Computed values

tetragonal Ca1 Ge1 P2 [I-42d, #122] by the relaxation of a second structure type (r2SCAN) → calculated functional's gap in the α-NaFeO2-type form 0.00 eV